Simulation summary

rhombohedral La2YIr9 in #166 by DFT-r2SCAN -> reflectivity (450 nm) 59 %, reflectivity (550 nm) 59 %, reflectivity (633 nm) 63 %, reflectivity (650 nm) 64 %
Bi3AlSe6 in R3m by vdW-DF3-opt2 -> computed minimum direct energy gap 0.482 eV